DFT results

- Ba3Cl3P [Pm-3m]: DFT (LDA) unit cell volume 242.9 Å³, number of formula units Z 1
- La2O7Pb2 [Fd-3m]: DFT (r2SCAN) conventional cell volume (88 atoms) 1335 Å³, volume per atom 15.17 Å³
- CSi6Sn3 [Cm]: DFT (r2SCAN) conventional cell volume (Z = 2) 434.8 Å³
- KNa2Sb [Fm-3m]: r2SCAN+rVV10 unit cell volume (Z = 4) 451.0 Å³
- MgNi [P4/mmm]: DFT (r2SCAN) unit cell volume (Z = 1) 27.34 Å³
- InS4Tl3 [P-3m1]: r2SCAN+rVV10 conventional cell volume 193.6 Å³, number of atoms in the cell 8, volume per atom 24.20 Å³
- HgZnSn2As4 [I-4]: r2SCAN+rVV10 unit-cell volume 423.5 Å³, number of formula units Z 2
- Hf4Os5Si [P4/mmm]: DFT (r2SCAN) volume of the unit cell (Z = 1) 162.0 Å³
- LuZnGe [P63/mmc]: DFT (r2SCAN) (remark: doubtful: it relaxed to a cell whose proportions differ from the given one's by over 8%) cell volume 114.3 Å³, number of atoms in the cell 6
- In6AlP2As5 [Cm]: DFT (r2SCAN) unit cell volume 750.2 Å³, number of atoms in the cell 28
- C2NSi3W6 [P2]: PET-MAD-S 1.6 (machine-learned potential) cell volume V (12 atoms) 155.3 Å³
- half-Heusler PtScSn: WC unit cell volume 257.4 Å³, number of atoms in the cell 12, volume per atom 21.45 Å³
- Ag2GeMgSe4 [I-4]: r2SCAN+rVV10 conventional cell volume (16 atoms) 406.7 Å³
- GeMg38O40 [P1]: hybrid DFT (HSE06) volume of the conventional unit cell (79 atoms) 740.2 Å³
- BiMg2O6P [Cmcm]: DFT (PBEsol) unit-cell volume 491.9 Å³, number of formula units Z 4
- TiP-type HfP [P63/mmc]: DFT (r2SCAN) volume of the unit cell 143.7 Å³, number of formula units Z 4